First-principles data

CaGaTeBr3 (P3m1) by r2SCAN+D3 => cell volume 195.2 Å³, number of atoms in the cell 6, volume per atom 32.53 Å³
LaAuSnS3 (Cmcm) by r2SCAN => cell volume (24 atoms) 632.3 Å³, volume per atom 26.34 Å³
K6Mn3Br14 (P3) by r2SCAN+rVV10 => cell volume 758.1 Å³, number of atoms in the cell 23, volume per atom 32.96 Å³
Ta$_2$SiP (P4mm) by r2SCAN+D3(BJ)-ATM => cell volume 61.48 Å³, number of atoms in the cell 4